Q: What does PBEsol+DMFT give for Ba$_2$Bi$_2$F$_2$IrRh (space group P-4m2, #115)?
A: The electronic specific heat coefficient C$_{el}$/T is 10.480 mJ/(mol K²).

Q: What does PBEsol+DMFT give for AlMg$_3$Ti$_4$ (space group P4/mmm, #123) (on the lattice of Mg3Sc4Al)?
A: The electronic specific heat coefficient C$_{el}$/T is 74.648 mJ/(mol K²).

Task: estimate the PBEsol+DMFT result for Al$_4$Cu$_2$Fe (space group I4/mmm, #139).
Answer: electronic specific heat coefficient C$_{el}$/T 11.004 mJ/(mol K²)

Q: What does PBEsol+DMFT give for layered LiMoO$_2$(10-10) surface (space group R-3m, #166) (8.0 Å film)?
A: The electronic specific heat coefficient C$_{el}$/T is 5.112 mJ/(mol K²).

Q: What does PBEsol+DMFT give for CoPtSe$_4$ (space group P2/m, #10) (+3% uniaxial strain along [010])?
A: The electronic specific heat coefficient C$_{el}$/T is 4.458 mJ/(mol K²).

Task: estimate the PBEsol+DMFT result for NiSi$_2$Y (space group R-3m, #166).
Answer: electronic specific heat coefficient C$_{el}$/T 3.180 mJ/(mol K²)

Task: estimate the PBEsol+DMFT result for HfN$_4$TiV (space group Cmc2$_1$, #36).
Answer: electronic specific heat coefficient C$_{el}$/T 5.873 mJ/(mol K²)

In the lab, Co2Nb (MgCu2 type, Fd-3m) shows a Sommerfeld coefficient of 18.9 mJ/(mol K²).
Q: What does PBEsol+DMFT give for Co$_2$Nb (space group P6$_3$/mmc, #194)?
A: The electronic specific heat coefficient C$_{el}$/T is 15.783 mJ/(mol K²).

Q: What does PBEsol+DMFT give for CoFe$_2$Ni (space group R3m, #160)?
A: The electronic specific heat coefficient C$_{el}$/T is 53.84 mJ/(mol K²).

Q: What does PBEsol+DMFT give for Co$_4$NiTi (space group F-43m, #216) (on the lattice of TiIrCo4)?
A: The electronic specific heat coefficient C$_{el}$/T is 85.20 mJ/(mol K²).

Task: estimate the PBEsol+DMFT result for SrRhFeB2 (space group I-4m2).
Answer: electronic specific heat coefficient C$_{el}$/T 11.050 mJ/(mol K²)

Q: What does PBEsol+DMFT give for CoLu (space group P2$_1$/m, #11)?
A: The electronic specific heat coefficient C$_{el}$/T is 5.552 mJ/(mol K²).